Within r2SCAN+U, Mo₂O₅ in C2/m is found to have an elastic shear modulus of 44 GPa and a Young's modulus E of 114 GPa. Within r2SCAN+U, PrFeO₃ in Pnma is found to have an elastic shear modulus of 84.6 GPa, a Young's modulus E of 219 GPa, a Poisson ratio (ν) of 0.30, a density of 6.73 g/cm3, a bulk modulus (K) of 179 GPa and a Ranganathan–Ostoja-Starzewski anisotropy index of 0.17. Experimentally, it has a density of 6.79 g/cm³ (orthorhombic). Within r2SCAN+U, Sr2YCu2FeO7 in Ima2 is found to have an elastic shear modulus of 63.6 GPa, a Young's modulus E of 163 GPa, a Poisson ratio (ν) of 0.28, a density of 5.51 g/cm3, a bulk modulus (K) of 125 GPa and a Ranganathan–Ostoja-Starzewski anisotropy index of 0.21. Within r2SCAN, Hf₅Fe₄Ir in P4/mmm is found to have an elastic shear modulus of 78.6 GPa, a Young's modulus E of 204 GPa, a Poisson ratio (ν) of 0.30, a density of 13.7 g/cm3, a bulk modulus (K) of 168 GPa and a Ranganathan–Ostoja-Starzewski anisotropy index of 0.16. Within r2SCAN+rVV10, C10H12MnN2O6 in C2/c is found to have an elastic shear modulus of 11.8 GPa, a Young's modulus E of 30.7 GPa, a Poisson ratio (ν) of 0.30, a density of 2.02 g/cm3, a bulk modulus (K) of 18.9 GPa and a Ranganathan–Ostoja-Starzewski anisotropy index of 7.1. VW2Mo5 in I4/mmm was studied in r2SCAN, where its elastic shear modulus equals 129 GPa, its Young's modulus E equals 334 GPa, its Poisson ratio (ν) equals 0.30, its density equals 12.1 g/cm3, its bulk modulus (K) equals 277 GPa and its Ranganathan–Ostoja-Starzewski anisotropy index equals 0.17. Within r2SCAN+rVV10, La₄Ni₂Ru in I4̄2d is found to have an elastic shear modulus of 12 GPa and a Young's modulus E of 34 GPa. Sc₂Hf₃Si₃C in P6₃/mcm was studied in r2SCAN, where its elastic shear modulus equals 104 GPa and its Young's modulus E equals 247 GPa. RbFeP₂O₇ in P2₁/c was studied in r2SCAN+U, where its elastic shear modulus equals 39 GPa and its Young's modulus E equals 97 GPa. Tb₃Cu₄Si₄ in Immm was studied in r2SCAN, where its elastic shear modulus equals 81.5 GPa, its Young's modulus E equals 198 GPa, its Poisson ratio (ν) equals 0.21, its density equals 7.58 g/cm3, its bulk modulus (K) equals 115 GPa and its Ranganathan–Ostoja-Starzewski anisotropy index equals 0.10. perovskite-type RbNbO3 in Amm2 was studied in r2SCAN, where its elastic shear modulus equals 41.3 GPa, its Young's modulus E equals 108 GPa, its Poisson ratio (ν) equals 0.31, its density equals 5.45 g/cm3, its bulk modulus (K) equals 77.6 GPa and its Ranganathan–Ostoja-Starzewski anisotropy index equals 23. ThMo₂O₆ in Pnma was studied in r2SCAN+U, where its elastic shear modulus equals 80 GPa and its Young's modulus E equals 210 GPa. Sr₂CoGe₂O₇ in P4̄2₁m was studied in r2SCAN+U, where its elastic shear modulus equals 34.9 GPa, its Young's modulus E equals 92.2 GPa, its Poisson ratio (ν) equals 0.32, its density equals 4.57 g/cm3, its bulk modulus (K) equals 85.0 GPa and its Ranganathan–Ostoja-Starzewski anisotropy index equals 0.21. Within r2SCAN+rVV10, BiInS2 in C2/m is found to have an elastic shear modulus of 14.5 GPa, a Young's modulus E of 39.7 GPa, a Poisson ratio (ν) of 0.36, a density of 6.05 g/cm3, a bulk modulus (K) of 45.4 GPa and a Ranganathan–Ostoja-Starzewski anisotropy index of 13. Within r2SCAN, Zr6PtBi2 in P-62m is found to have an elastic shear modulus of 59 GPa and a Young's modulus E of 151 GPa. L12 TaRh₃ in Pm3̄m was studied in r2SCAN, where its elastic shear modulus equals 165 GPa, its Young's modulus E equals 416 GPa, its Poisson ratio (ν) equals 0.26, its density equals 14.1 g/cm3, its bulk modulus (K) equals 287 GPa and its Ranganathan–Ostoja-Starzewski anisotropy index equals 0.32. Within r2SCAN, Li₂MgGa in F4̄3m is found to have an elastic shear modulus of 27 GPa and a Young's modulus E of 65 GPa. SrRh2InGe in P4/nmm was studied in r2SCAN, where its elastic shear modulus equals 40.1 GPa, its Young's modulus E equals 107 GPa, its Poisson ratio (ν) equals 0.34, its density equals 7.94 g/cm3, its bulk modulus (K) equals 108 GPa and its Ranganathan–Ostoja-Starzewski anisotropy index equals 0.17. Within r2SCAN, Ta8B11 in Imm2 is found to have an elastic shear modulus of 230 GPa and a Young's modulus E of 551 GPa. Within r2SCAN, LaCoSi in P21/c is found to have an elastic shear modulus of 30.0 GPa, a Young's modulus E of 79.6 GPa, a Poisson ratio (ν) of 0.33, a density of 6.38 g/cm3 and a bulk modulus (K) of 74.0 GPa. Ba₂Pd₆SnB in R3̄m was studied in r2SCAN, where its elastic shear modulus equals 24.1 GPa, its Young's modulus E equals 66.4 GPa, its Poisson ratio (ν) equals 0.38, its density equals 8.42 g/cm3, its bulk modulus (K) equals 88.3 GPa and its Ranganathan–Ostoja-Starzewski anisotropy index equals 0.34. Within r2SCAN+rVV10, Ba₆AsP₂N in P2₁/c is found to have an elastic shear modulus of 11.2 GPa, a Young's modulus E of 30.3 GPa, a Poisson ratio (ν) of 0.35, a density of 4.69 g/cm3, a bulk modulus (K) of 33.2 GPa and a Ranganathan–Ostoja-Starzewski anisotropy index of 1.5. Within r2SCAN, HfCoP in Pnma is found to have an elastic shear modulus of 131 GPa and a Young's modulus E of 329 GPa. Within r2SCAN+U, LiLa₄NiO₈ in Cmmm is found to have an elastic shear modulus of 81.9 GPa, a Young's modulus E of 207 GPa, a Poisson ratio (ν) of 0.27, a density of 6.85 g/cm3, a bulk modulus (K) of 147 GPa and a Ranganathan–Ostoja-Starzewski anisotropy index of 0.12. Ca4SnSb in P4/mmm was studied in r2SCAN, where its elastic shear modulus equals 22.0 GPa, its Young's modulus E equals 54.6 GPa, its Poisson ratio (ν) equals 0.24, its density equals 3.21 g/cm3, its bulk modulus (K) equals 35.6 GPa and its Ranganathan–Ostoja-Starzewski anisotropy index equals 0.22. TbFeSi in P4/nmm was studied in r2SCAN, where its elastic shear modulus equals 48.5 GPa, its Young's modulus E equals 124 GPa, its Poisson ratio (ν) equals 0.28, its density equals 7.37 g/cm3, its bulk modulus (K) equals 93.1 GPa and its Ranganathan–Ostoja-Starzewski anisotropy index equals 0.64. Li₂ScGa in F4̄3m was studied in r2SCAN, where its elastic shear modulus equals 36 GPa and its Young's modulus E equals 86 GPa. RuOs₃Al₄Si₂ in Amm2 was studied in r2SCAN, where its elastic shear modulus equals 153 GPa and its Young's modulus E equals 376 GPa. Within r2SCAN, HfZr₆Ti₂ in P6/mmm is found to have an elastic shear modulus of 55.6 GPa, a Young's modulus E of 141 GPa, a Poisson ratio (ν) of 0.27, a density of 7.07 g/cm3, a bulk modulus (K) of 102 GPa and a Ranganathan–Ostoja-Starzewski anisotropy index of 0.45. YAgZnGa₂ in I4̄m2 was studied in r2SCAN, where its elastic shear modulus equals 42.0 GPa, its Young's modulus E equals 109 GPa, its Poisson ratio (ν) equals 0.30, its density equals 7.11 g/cm3, its bulk modulus (K) equals 88.8 GPa and its Ranganathan–Ostoja-Starzewski anisotropy index equals 0.23. Within r2SCAN+rVV10, Zn2AsI in Pna21 is found to have an elastic shear modulus of 19 GPa and a Young's modulus E of 49 GPa. Within r2SCAN, MnP2 in Pnnm is found to have an elastic shear modulus of 112 GPa, a Young's modulus E of 254 GPa, a Poisson ratio (ν) of 0.13, a density of 4.77 g/cm3, a bulk modulus (K) of 104 GPa and a Ranganathan–Ostoja-Starzewski anisotropy index of 1.4.